MnIrSi [P-62m, #189]
functional: r²SCAN
unit cell volume (Z = 3): 126.4 Å³

Ba3Zn [Pnma, #62]
functional: r²SCAN
volume of the conventional unit cell (16 atoms): 810.4 Å³
volume per atom: 50.65 Å³

lanthanum titanium trioxide [P3m1, #156]
functional: MACE-MPA-0 (machine-learned potential)
volume of the conventional unit cell (Z = 1): 67.86 Å³

VTcI6 [P42/m]
functional: r2SCAN+rVV10
unit cell volume: 593.6 Å³
number of formula units Z: 2

TaTiRu2 [P4/mmm, #123]
functional: GGA-PBEsol
volume of the conventional unit cell: 59.01 Å³
number of atoms in the cell: 4

Ga3P2As [I-4m2, #119]
functional: rSCAN
unit cell volume (12 atoms): 255.6 Å³
volume per atom: 21.30 Å³

YSc4N5 [I4/m]
functional: r²SCAN
unit cell volume (Z = 2): 241.4 Å³
volume per atom: 12.07 Å³

Cu2BeGeS4 [I-4]
functional: r2SCANh
unit cell volume (16 atoms): 273.8 Å³

B4PN3 [P-43m]
functional: r²SCAN
unit cell volume: 58.71 Å³
number of atoms in the cell: 8

Ba2Zn3Ga4Sn [P-4m2, #115]
functional: r²SCAN
conventional cell volume: 229.0 Å³
number of formula units Z: 1

NiRh2S4 [Fd-3m]
functional: r²SCAN
unit cell volume (Z = 8): 907.8 Å³

FeB2 [Pnma]
functional: r²SCAN
unit-cell volume: 84.96 Å³
number of atoms in the cell: 12
volume per atom: 7.080 Å³

Hf5Nb3 [Pmmn, #59]
functional: r²SCAN
unit cell volume: 664.3 Å³
number of formula units Z: 4
volume per atom: 20.76 Å³

TaMnPb2Si2 [C2/m]
functional: GGA-PBEsol
volume of the unit cell (12 atoms): 228.5 Å³

BaNi2Si [P63/mmc, #194]
functional: HISS
volume of the conventional unit cell (8 atoms): 154.9 Å³

PdNiGeSi [Pmn21, #31]
functional: GGA-PBE
unit-cell volume (Z = 2): 115.8 Å³
volume per atom: 14.47 Å³